formula & space group & method & states at the Fermi level [per eV per atom] \\
\hline
tetragonal CaGaBi$_{2}$ & No. 123 & r2SCAN+rVV10 & 0.36 \\
Y5NiIn2 & Pbam & r²SCAN & 0.75 \\
La2In8Al & P4/mmm & r²SCAN & 0.42 \\
monoclinic MgAg$_{5}$Ga$_{6}$ & No. 12 & r²SCAN & 0.30 \\
tetragonal Mn$_{2}$Pd$_{9}$Sb & No. 123 & r²SCAN & 0.64 \\
rhombohedral VMoMnFeAl & No. 160 & r²SCAN & 0.27 \\
cubic RuPtGaAl & No. 216 & r²SCAN & 0.32 \\
tetragonal Ba$_{2}$AgAu$_{3}$Ge$_{4}$ & No. 115 & r²SCAN & 0.40 \\
LaScAgZn & F-43m & r²SCAN & 0.77 \\
cubic BaSrAgAu & No. 216 & r²SCAN & 0.74 \\
tetragonal Y$_{2}$AsP & No. 123 & r²SCAN & 0.072 \\
monoclinic Ba$_{6}$IrGa & No. 6 & r²SCAN & 0.75 \\
orthorhombic LaNiPd & No. 71 & r²SCAN & 0.68 \\
Sr2Eu2SbAsO & I4mm & r2SCAN+rVV10 & 0.075 \\
orthorhombic CaFe$_{2}$In$_{3}$ & No. 63 & r²SCAN & 0.42 \\
trigonal Li$_{3}$TbBi$_{2}$ & No. 164 & r²SCAN & 0.021 \\